compound & symmetry & theory & result \\
\hline
SnScSe2I & I-4m2 & r²SCAN & cell volume (10 atoms) 334.9 Å³ \\
ZrAu3S4 & P-43m & PBEsol & cell volume (Z = 1) 202.0 Å³ \\
AlLaSr & Cmcm & r²SCAN & cell volume 466.3 Å³; number of atoms in the cell 12 \\
AlNi5Re & P4/mmm & PET-OMat-S (machine-learned potential) & cell volume (7 atoms) 87.63 Å³; volume per atom 12.52 Å³ \\
Ge2Ga2Te5 & P-3m1 & rev-vdW-DF2 & cell volume 242.4 Å³; number of atoms in the cell 9; volume per atom 26.94 Å³ \\
ZrInSbO6 & P2_1 & r2SCAN+rVV10 & cell volume (Z = 6) 645.8 Å³ \\
TlGeSbBr6 & P312 & rSCAN & cell volume 327.0 Å³; number of formula units Z 1 \\
NiB & I4_1/amd & r2SCAN-L & cell volume 128.2 Å³; number of atoms in the cell 16; volume per atom 8.014 Å³ \\
Na2C2O4 & I4_1/amd & PBEsol & cell volume 351.0 Å³; number of atoms in the cell 32 \\
ordered InTe0.5Se0.5 & Pmn2_1 & MACE-MPA-0+D3(BJ) (machine-learned potential) & cell volume (16 atoms) 520.6 Å³ \\
Sn2Zr2S7Se & P3m1 & rev-vdW-DF2 & cell volume 276.3 Å³; number of formula units Z 1 \\
TiSnBa2O6 & P4/mmm & PBEsol & cell volume 134.0 Å³; number of atoms in the cell 10 \\
Cu2CrSe4 & P-42m & r2SCAN+rVV10 & cell volume (7 atoms) 156.0 Å³ \\
VTaO5 & P2_1/m & PET-OMAD-S+D3(BJ) (machine-learned potential) & cell volume (14 atoms) 159.2 Å³ \\
Al4MnY2Ge2 & I4/mmm & optPBE-vdW & cell volume 344.8 Å³; number of atoms in the cell 18 \\
CdLu2SiO6 & R-3 & AM05 & cell volume (hexagonal axes) 347.5 Å³; number of atoms in the cell 30 \\
Au4PtCr3 & P2/m & PBEsol & cell volume 124.0 Å³; number of atoms in the cell 8 \\
AuAgPt2W2 & Imma & r²SCAN & cell volume (24 atoms) 387.1 Å³; volume per atom 16.13 Å³ \\
Y5ScCu4 & P4/mmm & PET-OMat-S (machine-learned potential) & cell volume (Z = 1) 224.4 Å³ \\
Fe3Ni2 & R-3m & PET-OMat-S (machine-learned potential) & cell volume (hexagonal axes, Z = 3) 171.7 Å³ \\
BeU4Si3 & Pmmn & r²SCAN & cell volume 284.5 Å³; number of atoms in the cell 16 \\
AgY2Mg & Amm2 & OFR2 & cell volume (8 atoms) 203.0 Å³; volume per atom 25.38 Å³ \\
BaSn2As2 & P42mc & r2SCAN+rVV10 & cell volume 628.6 Å³; number of formula units Z 4 \\
GaAs & P4/mmm & SCAN & cell volume (2 atoms) 38.76 Å³; volume per atom 19.38 Å³ \\